First-principles data

formula	symmetry	theory	calculated bandgap [eV]
CuHg2GaSe4	No. 121	HISS+SOC	0.89